Simulation summary

TaNb2S6 (space group C2/m) by r²SCAN+rVV10 -> layer height h from lowest to highest nucleus 3.19 Å, bulk interlayer spacing 6.08 Å, closest atomic contact between neighboring layers 3.55 Å
ScP2S6 (space group R3) by r²SCAN+rVV10 -> layer height h from lowest to highest nucleus 3.33 Å, layer strain upon isolation from the bulk 0.0 %, bulk interlayer spacing 6.38 Å, closest atomic contact between neighboring layers 3.66 Å